r2SCAN+rVV10 gives BeGeAs2 in I-42d a maximum acousto-optical figure of merit n⁶p²/(ρv³) for longitudinal sound waves of 21.69 10⁻¹⁵ s³/kg, a largest Brillouin scattering figure of merit n⁷p²/ρv of 306 10⁻⁹ m² s/kg, a dn_avg/dP of -10.75 10⁻³ per GPa and a maximum stress-optic constant C of 17.06 per TPa.